DFT results

r2SCAN+rVV10 predicts that ThSe2I2 (C2/m) has a bulk modulus of 14 GPa.
DFT-r2SCAN predicts that Fe4AlSi3 (P4/mmm) has a bulk modulus of 260 GPa.
DFT-r2SCAN gives BaNiAgP (P4/nmm) a bulk modulus of 53 GPa.
DFT-r2SCAN predicts that Sc3Ag2Sn (Cmmm) has a bulk modulus of 83 GPa.
DFT-r2SCAN predicts that Sc2Co3Ga (R-3m) has a bulk modulus of 124 GPa.
DFT-r2SCAN gives Sr2Ca6IrPt (Fm-3m) a bulk modulus of 30 GPa.
DFT-r2SCAN predicts that Y3Pd2Au (P21/m) has a bulk modulus of 90 GPa.
r2SCAN+rVV10 predicts that Ba3Mo2O9 (R-3c) has a bulk modulus of 85 GPa.